First-principles data

Compound & Symmetry & Theory & Result \\
\hline
CsBr3 (cesium tribromide) & R-3m, #166 & HSE & cell volume V (hexagonal axes) 719.9 Å³; number of atoms in the cell 12 \\
SrAc2MoO6 & P21/c, #14 & r²SCAN & unit cell volume 311.8 Å³; number of formula units Z 2 \\
HgZnSe2 & P3m1, #156 & r²SCAN & volume of the conventional unit cell 519.9 Å³; number of formula units Z 5 \\
ZrTaSi & P-62m & rev-vdW-DF2 & unit cell volume (Z = 3) 161.0 Å³ \\
ZnSnN2 & R3m & SevenNet-0 (machine-learned potential) & volume of the conventional unit cell (hexagonal axes, Z = 3) 168.6 Å³; volume per atom 14.05 Å³ \\
Al4TeSe2S & P3m1, #156 & PBE+D3 & volume of the unit cell 206.8 Å³; number of formula units Z 1; volume per atom 25.85 Å³ \\
Zr5V & C2/m, #12 & LDA & unit cell volume (Z = 2) 239.1 Å³ \\
TaNbMo2Se8 & Cm, #8 & r2SCAN+D3(BJ) & unit cell volume (24 atoms) 509.7 Å³; volume per atom 21.24 Å³ \\
K2MoO4 (potassium molybdate) & Fd-3m, #227 & HSE & unit cell volume (Z = 8) 997.6 Å³; volume per atom 17.81 Å³ \\
Fe3Ir & R-3m, #166 & GGA-PBEsol & unit cell volume (hexagonal axes) 147.6 Å³; number of formula units Z 3; volume per atom 12.30 Å³ \\
Mg8NiAl15O32 & R-3m & r²SCAN & cell volume V (hexagonal axes) 1594 Å³; number of atoms in the cell 168 \\
GeSiN2O & P21, #4 & LDA & cell volume 126.9 Å³; number of formula units Z 2 \\
EuIr2GeAs & I4mm, #107 & r²SCAN & unit-cell volume (10 atoms) 185.1 Å³; volume per atom 18.51 Å³ \\
RhPd4ZnI & P4/mmm, #123 & r²SCAN & cell volume 121.0 Å³; number of atoms in the cell 7; volume per atom 17.29 Å³ \\
Sr4Au6GaSi & Fmm2, #42 & r²SCAN & cell volume 1194 Å³; number of atoms in the cell 48; volume per atom 24.88 Å³ \\
NbSiAs & P4/nmm & r²SCAN & unit-cell volume 97.21 Å³; number of formula units Z 2; volume per atom 16.20 Å³ \\
PtCu5 & P-3m1 & SevenNet-l3i5 (machine-learned potential) & volume of the conventional unit cell 76.75 Å³; number of formula units Z 1; volume per atom 12.79 Å³ \\
Ti4NbN5 & C2/m, #12 & GFN1-xTB (tight binding) & volume of the unit cell 171.3 Å³; number of atoms in the cell 20; volume per atom 8.564 Å³ \\
NaV4O5 & Cm, #8 & r2SCAN+U & conventional cell volume (20 atoms) 206.6 Å³ \\
HfTa5C6 & P-3m1, #164 & PET-OMAD-S (machine-learned potential) & volume of the unit cell (Z = 1) 133.5 Å³ \\
Hf6ZrTi2 & P6/mmm, #191 & r²SCAN & unit cell volume (9 atoms) 192.3 Å³ \\
FeCo3N4 & P-43m, #215 & TM & volume of the conventional unit cell (Z = 1) 75.06 Å³ \\
YSnI & P4/nmm, #129 & r²SCAN & cell volume 188.0 Å³; number of atoms in the cell 6 \\
Bi2Ge3Te6 & R-3m, #166 & r2SCAN+rVV10 & unit cell volume (hexagonal axes, 33 atoms) 995.3 Å³ \\